DFT results

Au8Zn3 in C2/m / DFT-PBEsol / volume of the conventional unit cell (22 atoms): 356.0 Å³ / volume per atom: 16.18 Å³
WCd₂MgO₆ in C2/m / r2SCANh / unit cell volume (20 atoms): 228.4 Å³
SnTiO₄ in I4̄m2 / rigid-ion Morse (force field) / cell volume V (12 atoms): 147.8 Å³
GaAlPdBa in R3m / SCAN+rVV10 / cell volume V (hexagonal axes, Z = 3): 297.1 Å³
NpIn₂SrBr₈ in P2/m / r2SCAN+U / unit-cell volume (Z = 1): 473.2 Å³
Mn₄WNb in P3̄m1 / vdW-DF3-opt1 / volume of the unit cell: 148.8 Å³ / number of atoms in the cell: 12
TaFeO₄ in P2₁/c / DFT-PBEsol (remark: not the ground state) / cell volume V: 134.4 Å³ / number of atoms in the cell: 12
CsBiMn2I8 in R-3 / r2SCAN+U+rVV10 / volume of the conventional unit cell (hexagonal axes, Z = 3): 1514 Å³ / volume per atom: 42.05 Å³
Sn₄S₃Te in Amm2 / PET-MAD-S 1.6 (machine-learned potential) (remark: doubtful: it relaxed to a cell whose proportions differ from the given one's by over 8%) / unit-cell volume: 456.8 Å³ / number of formula units Z: 2
In₂Fe₃ in R3̄m / PET-OMat-S (machine-learned potential) / unit cell volume (hexagonal axes, Z = 6): 482.3 Å³
Zn₅AgMg₆ in Cmmm / DFT-r2SCAN / unit cell volume: 419.5 Å³ / number of formula units Z: 2
AlGaNSb in P3m1 / DFT-r2SCAN / unit cell volume (4 atoms): 76.18 Å³
TaAlPb₂O₆ in R3̄ / DFT-HSE06 / volume of the unit cell (hexagonal axes, Z = 3): 361.0 Å³ / volume per atom: 12.03 Å³
V4WIr5 in P4/mmm / DFT-r2SCAN / conventional cell volume: 139.4 Å³ / number of atoms in the cell: 10
Pd₅Co in R32 / PET-OMat-S (machine-learned potential) / conventional cell volume (hexagonal axes): 265.8 Å³ / number of formula units Z: 3
MgCaRb₂I₆ in Fm3̄m / r2SCAN+rVV10 / unit cell volume: 1668 Å³ / number of formula units Z: 4 / volume per atom: 41.71 Å³
CaZrSb2 in R-3m / DFT-PBE / volume of the unit cell (hexagonal axes): 339.4 Å³ / number of atoms in the cell: 12
BaO in P4/nmm / r2SCAN+rVV10 (remark: doubtful: two programs disagree under rev-vdW-DF2) / volume of the conventional unit cell: 78.99 Å³ / number of formula units Z: 2
ZnCu₂F₈ in P4/mcc / DFT-r2SCAN / conventional cell volume (Z = 2): 258.7 Å³
BaB₆ in Pm3̄m / r2SCANh / unit cell volume: 77.56 Å³ / number of formula units Z: 1
Ag₂SiSe₂S in Cmc2₁ / HSE06+D3 / cell volume (Z = 4): 535.7 Å³ / volume per atom: 22.32 Å³
InGaSb2 in Cm / PET-MAD-S 1.6 (machine-learned potential) / cell volume: 205.6 Å³ / number of formula units Z: 2 / volume per atom: 25.70 Å³
Mg3Ga2Se6 in C2 / DFT-r2SCAN / conventional cell volume (22 atoms): 570.2 Å³
SnTe in P6₃/mmc / PET-OMat-S (machine-learned potential) / unit cell volume: 165.3 Å³ / number of atoms in the cell: 4
Al₂In₂As₃Sb in Amm2 / PET-OMAD-S (machine-learned potential) / unit cell volume: 430.6 Å³ / number of atoms in the cell: 16 / volume per atom: 26.92 Å³
TiNa₂O₃ in Immm / DFT-PBEsol / cell volume V (12 atoms): 126.9 Å³
Sn₃CuHf₅ in P6₃/mcm / SevenNet-0 (machine-learned potential) / unit cell volume: 371.4 Å³ / number of atoms in the cell: 18
Co₃RuSi₈ in Cmmm / DFT-PBEsol / volume of the conventional unit cell: 313.6 Å³ / number of atoms in the cell: 24 / volume per atom: 13.07 Å³
SbAlNAs in P3m1 / DFT-PBE / cell volume V: 83.62 Å³ / number of formula units Z: 1 / volume per atom: 20.91 Å³
In₂MnSr in I4/mmm / MACE-MPA-0 (machine-learned potential) (remark: not the ground state) / conventional cell volume: 428.0 Å³ / number of atoms in the cell: 16
AgAs2 in I4/mcm / DFT-PBE / unit cell volume: 240.2 Å³ / number of formula units Z: 4
TiRhP in Pnma / DFT-PBEsol / volume of the conventional unit cell: 161.2 Å³ / number of atoms in the cell: 12 / volume per atom: 13.43 Å³